Q: What does HSE give for a neutral Sb-site vacancy (v$_{\mathrm{Sb}}$) in SbVO$_{4}$ in I4$_{1}$md, #109 (24-atom host supercell) (remark: doubtful)?
A: The calculated largest energy gap near the Fermi level is 1.087 eV.

Task: estimate the r²SCAN result for La$_{8}$Po$_{3}$O$_{8}$Se in P4/mmm, #123.
Answer: E above hull 6 meV/atom, atomization energy per atom 6.41 eV/atom, D$_{calc}$ 7.16 g/cm3 and formation enthalpy with spin-orbit coupling -3.213 eV/atom

Q: What does r2SCAN+rVV10 give for Cd$_{4}$HgS$_{5}$ in R3m, #160 (remark: doubtful: it includes the strain energy of another functional's geometry)?
A: The formation enthalpy is -0.69 eV/atom.

Q: What does r2SCAN+U give for MgNi2SbO6 in R3?
A: The net magnetization is 0.30 μB/atom.